Simulation summary

[HSE06] ilmenite-type ZnSiO₃, -1.5% uniaxial strain parallel to [11̄00]: lattice constant c = 13.86 Å, density = 5.268 g/cm³, mean distance to the nearest neighbour = 1.803 Å, shortest distance from Si to its first shell of neighbours = 1.758 Å, longest distance from Si to its first shell of neighbours = 1.811 Å, mean transverse strain = 0.461 %; vs observed: unstrained ZnSiO3 (ilmenite, R-3): a = 4.746, c = 13.757 Å, density 5.253 g/cm³ (X-ray density, powder X-ray diffraction)